DFT results

At the DFT-r2SCAN level, ThPu2N4 (space group Cmcm) shows a plasma energy ħω_p of 0.60 eV, a root mean square (RMS) electron velocity on the Fermi surface of 1.43 ×10⁵ m/s, a bulk resistivity × electron mean free path of 226 ×10⁻¹⁶ Ω m², a minimum unscreened plasma frequency of 0.41 eV, a maximum Drude plasma frequency of 0.74 eV and a ρλ along the most favorable axis of 163 ×10⁻¹⁶ Ω m².
According to DFT-r2SCAN, the Zr(C2O4)(OH)2(10-1) surface (space group C2/c) (top layer O, then H) has a surface formation energy of 0.46 J/m².
At the r2SCAN+rVV10 level, Mn1 S3 Sr2 (space group Pnma) shows an E_f of -2.02 eV/atom.
At the r2SCAN+rVV10 level, amorphous 53Ta2O5-47Nb2O5 (mol%) (remark: a learned potential made the glass; the cells have voids; this method failed its lab check; its conductivities tend to be low) shows a κ at 300 K in the Allen-Feldman model of 0.623 W m⁻¹ K⁻¹ and a 300 K thermal diffusivity of 0.312 mm²/s.
According to r2SCAN+rVV10 shifted to the HSE06 gap, C6H11NO3 (space group P21) has a refractive index n (λ → ∞) of 1.60, an ε_inf of 2.57, a 589 nm refractive index of 1.62, a Δn (long-wavelength limit) of 0.060, a birefringence Δn at 589 nm of 0.063 and a Vd of 68.
According to DFT-r2SCAN, B1 Mg2 Pt6 (space group P4/mmm) has an EFG Vzz (Mg) of -0.05 ×10²¹ V/m², a quadrupole asymmetry parameter for magnesium of 0.00, a magnitude of CQ(Mg) of 0.227 MHz, a maximum magnesium nuclear quadrupole resonance (NQR) frequency of 0.068 MHz, an EFG Vzz (B) of -0.16 ×10²¹ V/m² and a quadrupole asymmetry parameter for boron of 0.00.
At the r2SCAN+rVV10 level, InS (space group P63mc) shows an E_f of -0.69 eV/atom. Experimentally, InS (Pnnm) has a formation enthalpy of -138.1 kJ/mol (298.15 K).
According to r2SCAN+rVV10 with HSE06 band edges, I-42d AgGaS2(101) on F-43m InP(100) has a valence band offset of the film with respect to the substrate of -0.163 eV and a conduction band offset of the film with respect to the substrate of 0.726 eV.
According to r2SCAN and r2SCAN+rVV10, ordered CdTe0.75Se0.25 (space group P-43m) (remark: signs depend on the cell's orientation) has an electro-optical coefficient r41 of 5.12 pm/V.
According to DFT-HSE06, ordered Mg0.4Zn0.6Se (space group Imm2) has a calculated lowest direct band-gap energy E_dir of 2.775 eV.
According to r2SCAN and r2SCAN+rVV10, Ba1 Cu1 P1 S4 (space group I-4) has an ε_inf of 5.27, an ionic contribution to the dielectric constant of 6.33, a refraction index of 2.30, a n_max − n_min of 0.192, a reflectivity below the band gap of 0.155 and an electronic polarizability of 25.2 Å³ per formula unit.
At the r2SCAN+U level, CaNiSc4O8 (space group R3m) shows a mean local plus induced spin moment per Ni atom of 2 Bohr magnetons.